Calculated properties

[r2SCAN] CdMoTeO6 (cadmium telluromolybdate) in P-421m (remark: signs depend on the cell's orientation): SHG coefficient d14 = 5.64 pm/V
[r2SCAN] Lu3RuO7 in Amm2: electron effective mass m* = 4.20 m_e